First-principles data

Task: estimate the PET-MAD-S 1.6 (machine-learned potential) result for Nb2Se3 (P21/m).
Answer: volume of the conventional unit cell 208.8 Å³ and number of formula units Z 2

Task: estimate the DFT-r2SCAN result for FrRbAg2F5 (P4/mmm, #123).
Answer: cell volume V 168.8 Å³ and number of atoms in the cell 9

Task: estimate the DFT-r2SCAN result for SrEuCu2As2 (P-3m1).
Answer: cell volume 130.1 Å³ and number of formula units Z 1

Q: What does r2SCANh give for Al16Ti7NbO40 (Fmm2, #42)?
A: The volume of the conventional unit cell (256 atoms) is 2596 Å³.